Simulation summary

## Ag2CoGeSe4 (#31), moments aligned in the same direction
DFT-PBEsol results
lattice constant a: 7.767 Å
lattice constant b: 7.163 Å
lattice constant c: 6.694 Å
density: 5.914 g/cm³
mean distance to the nearest neighbour: 2.393 Å

## NbPdGe (#189)
DFT-PBEsol results
remark: without LO-TO splitting
highest zone-center phonon frequency: 262 cm-1

## Sr8Y (#139)
DFT-r2SCAN results
net magnetic moment: 0.06 μB/atom

## Ti2CN (P4/mmm), Ti 2p core level, reference: titanium, in space group 194
DFT-r2SCAN results
binding energy from the Fermi level: 454.67 eV
binding energy shift: 0.87 eV
initial state part of the shift: 0.71 eV
screening part of the shift: 0.15 eV